DFT results

* HgGeTe in P3m1: r²SCAN+rVV10 vibrational free energy (50 K) 13 meV/atom, vibrational free energy (100 K) 3 meV/atom, vibrational free energy (200 K) -32 meV/atom, vibrational free energy (298 K) -80 meV/atom, vibrational free energy (600 K) -269 meV/atom, vibrational free energy (1000 K) -582 meV/atom
* LiCaN in Pnma: DFT-r2SCAN vibrational free energy (50 K) 63 meV/atom, vibrational free energy (100 K) 62 meV/atom, vibrational free energy (200 K) 55 meV/atom, vibrational free energy (298 K) 40 meV/atom, vibrational free energy (600 K) -43 meV/atom, vibrational free energy (1000 K) -209 meV/atom
* ZnSnSbAs in R3m: r²SCAN+rVV10 vibrational free energy (50 K) 24 meV/atom, vibrational free energy (100 K) 18 meV/atom, vibrational free energy (298 K) -43 meV/atom, vibrational free energy (600 K) -197 meV/atom, vibrational free energy (1000 K) -462 meV/atom
* CuCrGeS4 in Imma: DFT-r2SCAN vibrational free energy (50 K) 44 meV/atom, vibrational free energy (100 K) 42 meV/atom, vibrational free energy (200 K) 29 meV/atom, vibrational free energy (298 K) 7 meV/atom, vibrational free energy (600 K) -101 meV/atom, vibrational free energy (1000 K) -304 meV/atom
* Ba3Sr4O7 in Immm: DFT-r2SCAN vibrational free energy (50 K) 35 meV/atom, vibrational free energy (100 K) 31 meV/atom, vibrational free energy (200 K) 14 meV/atom, vibrational free energy (298 K) -14 meV/atom, vibrational free energy (600 K) -142 meV/atom, vibrational free energy (1000 K) -371 meV/atom
* SrV2F6 in P-31m: r²SCAN+U vibrational free energy (50 K) 47 meV/atom, vibrational free energy (100 K) 45 meV/atom, vibrational free energy (200 K) 32 meV/atom, vibrational free energy (298 K) 9 meV/atom, vibrational free energy (600 K) -99 meV/atom, vibrational free energy (1000 K) -300 meV/atom
* BaLa2O4 in Cmcm: DFT-r2SCAN vibrational free energy (50 K) 41 meV/atom, vibrational free energy (100 K) 37 meV/atom, vibrational free energy (200 K) 22 meV/atom, vibrational free energy (298 K) -4 meV/atom, vibrational free energy (600 K) -124 meV/atom, vibrational free energy (1000 K) -341 meV/atom
* CaNi4O8 in R-3m: r²SCAN+U vibrational free energy (50 K) 79 meV/atom, vibrational free energy (100 K) 78 meV/atom, vibrational free energy (200 K) 73 meV/atom, vibrational free energy (298 K) 61 meV/atom, vibrational free energy (600 K) -7 meV/atom, vibrational free energy (1000 K) -152 meV/atom